[r²SCAN+U] Ra3Mn2IrO9 (R-3m): magnetic moment at the Mn site = 3.27 μ_B, magnetic moment at the Ir site = -0.92 μ_B